PtAu<sub>2</sub>Al<sub>6</sub> (P-3m1); r2SCAN meta-GGA; total magnetic moment per formula unit: 0.00 μB
BaFeSb<sub>2</sub>O<sub>6</sub> (R3); PBEsol+SOC (remark: another spin order may be lower); total magnetization per formula unit: 4.00 μ_B